{"formula": "MnP-type nickel monosilicide", "sg": "No. 62", "xc": "GGA-PBEsol", "unit cell volume [Å³]": 94.40, "number of formula units Z": 4}
{"formula": "YMoO3", "sg": "No. 62", "xc": "CHGNet 0.3.0 (machine-learned potential)", "remark": "not the ground state", "unit cell volume [Å³]": 259.4, "number of formula units Z": 4}
{"formula": "RbLi2PuCl6", "sg": "R-3", "xc": "r2SCAN+rVV10", "unit cell volume (hexagonal axes) [Å³]": 883.2, "number of atoms in the cell": 30}
{"formula": "MgHoSn", "sg": "No. 139", "xc": "GGA-PBEsol", "unit cell volume (Z = 4) [Å³]": 304.1}